According to r2SCAN meta-GGA, La$_{6}$Ge$_{2}$C (P2$_{1}$/c) has a magnetic moment at the C site of -0.06 μ_B.
At the HSE06 + SOC level, Al0.75Ga0.25N/In0.1875Al0.8125N on GaN(0001) shows a conduction band offset E$_{c}$(second layer) − E$_{c}$(first layer) of -0.622 eV, a computed energy gap of the first layer of 4.544 eV and a computed energy gap of the second layer of 3.668 eV.
According to r2SCAN meta-GGA, CeTcMnSi$_{2}$ (I$\bar{4}$m2) has a mean atoms-in-molecules (AIM) basin volume for Ce of 19.6 Å³, a mean atoms-in-molecules (AIM) basin volume for Tc of 19.0 Å³, a mean atoms-in-molecules (AIM) basin volume for Mn of 12.7 Å³ and a mean atoms-in-molecules (AIM) basin volume for Si of 17.5 Å³.
According to r2SCAN meta-GGA, RbNaAl$_{2}$Si$_{2}$ (P4mm) has a magnitude of the Na quadrupole coupling constant of 3.31 MHz, a highest Na NQR frequency of 1.65 MHz, an EFG V$_{zz}$ (Al) of 0.69 ×10²¹ V/m², an Al-site field-gradient asymmetry parameter of 0.05, a magnitude of the Al quadrupole coupling constant of 2.44 MHz and a highest Al NQR frequency of 0.731 MHz.
According to r2SCAN+rVV10, Cs$_{3}$CuBr$_{5}$ (Ibam) has a magnetization M of 0.1 Bohr magnetons per atom.
According to r2SCAN+rVV10, a SrNbO$_{3}$(010)/Au(100) stack has a work of separation of 1.78 J m⁻², a shortest distance across the interface of 3.28 Å and a work function difference (film minus the substrate) of -3.04 eV.
According to r2SCAN + SOC, positive charge carriers (holes) in Sr$_{3}$SnSe$_{4}$ (P4/mmm) (remark: The undoped crystal's own electrons and holes change the coefficient by 10 μV/K or more up to 10¹⁸ per cm³ at 900 K, and the second set's often at heavier doping and lower temperature too. Those values hang on the gap, and on giving electrons and holes the same relaxation time. r2SCAN usually makes a gap too narrow. HSE06 gives these bands a gap of 0.96 eV) has a maximum PF/τ at 900 K with a Seebeck coefficient of at least 100 μV/K in magnitude of 22 ×10¹⁰ W/(m K² s).
At the r2SCAN+rVV10 level, RbCd4As3 (R-3m) shows an elastic modulus c$_{11}$ of 84.4 GPa, an elastic modulus c$_{12}$ of 35.7 GPa, an elastic modulus c$_{13}$ of 21.7 GPa, an elastic modulus c$_{33}$ of 57.9 GPa, an elastic modulus c$_{44}$ of 19.3 GPa and an elastic modulus c$_{14}$ of 4.6 GPa.